{"formula": "Sr2RhAg", "sg": "P21/m", "xc": "DFT (r2SCAN)", "C44 [GPa]": 22.8, "C55 [GPa]": 18.0, "C66 [GPa]": 23.9, "C15 [GPa]": 2.0, "C25 [GPa]": -1.2, "C35 [GPa]": -2.2}